Computed values

Crystal	Symmetry	System	Functional	Remark	Result
Pnma GeSe(100)/P3₁21 GeO₂(101̄1)	-	-	r2SCAN+rVV10	-	shortest distance across 1.81 Å
PbTiO₃–NaTa₀.₇₅Nb₀.₂₅O₃ heterointerface on a (001) PbTiO₃ substrate	-	-	a dielectric-dependent hybrid + SOC	this method failed a lab check: barrier for electrons	electron barrier from the first layer into the second 0.178 eV
trigonal BiFePtO₆ (bismuth iron platinum oxide)	P3̄1c	-	r2SCAN+U	-	largest spin moment within a sphere 3.90 μB
tetragonal ReGaSi (rhenium gallium silicide)	P4/nmm	-	r2SCAN	-	nearest neighbours (Re–Si) 2.53 Å; nearest neighbours (Ga–Si) 2.64 Å
orthorhombic In₄Ga₂P₃Bi₃	Pmm2	-	r2SCAN	doubtful; metallic, and in good metals electrons carry most of the heat; the lattice part leaves out scattering by electrons, so may be too high	mean lattice thermal conductivity at 300 K 2.298 W/(m K); mean lattice thermal conductivity at 300 K with a single isotope of each element 2.305 W/(m K)
trigonal intermetallic AuCuSnBi(112̄0) surface	P3m1	6.5 Å film	PBEsol	-	density of states within about 0.2 eV of the Fermi level 0.505 states/eV per atom
defect chalcopyrite zinc indium telluride	-	-	r2SCAN and r2SCAN+rVV10	-	refractive indices for light polarised (across c) 2.966; refractive indices for light polarised (along c) 2.934
tetragonal intermetallic Sc₂Ni₄ZnGa₃	P4̄m2	-	r2SCAN	-	quadrupole coupling size (Zn) 13.2 MHz; highest NQR line (Zn) 3.95 MHz
FePd6In	P4/mmm	-	r2SCAN	-	unscreened plasma energy of free electrons 4.72 eV; least unscreened plasma energy over polarisations 4.53 eV; plasmonic quality −ε1/ε2 at 633 nm 0.39; sunlight absorbed by an opaque piece 33 %; daylight through a 10 nm film 18 %; width of hyperbolic range 0.00 eV
wolframite-type scandium orthoniobate	-	-	PBEsol	-	static permittivity 26.6
monoclinic intermetallic La₂Pd₆Cu	C2/m	-	r2SCAN	-	states at the Fermi level 0.28 per eV per atom
tetragonal Cr₄AlSi (chromium aluminum silicide)	P4/mmm	-	r2SCAN	-	field gradient Vzz (Al) -0.66 ×10²¹ V/m²; field gradient's asymmetry (Al) 0.00; quadrupole coupling size (Al) 2.33 MHz; highest NQR line (Al) 0.698 MHz; field gradient Vzz (Si) -1.61 ×10²¹ V/m²; field gradient's asymmetry (Si) 0.00